Computed values

1. rhombohedral TaNbO$_3$F$_3$ [R3m, No. 160], start: r²SCAN: G0W0 from r2SCAN G0W0 quasiparticle weight at the Fermi level (r2SCAN starting point) 0.55, G0W0 band narrowing at the Fermi level (r2SCAN starting point) 9 %, r2SCAN+G0W0 occupied QP bandwidth 0.42 eV